CaZnBiH [P3m1] / PBEsol / unit-cell volume (4 atoms) 80.04 Å³
Li2Ag2Sn2Sb3As [Fmm2] / PET-OMat-S (machine-learned potential) / unit-cell volume (40 atoms) 1087 Å³ / volume per atom 27.17 Å³